First-principles data

RbTlCuAuI4 [C2], +1% uniaxial strain along [100]
functional: HSE
first-shell Cu bond distance (max.): 2.827 Å
strain averaged over the two transverse directions: -0.280 %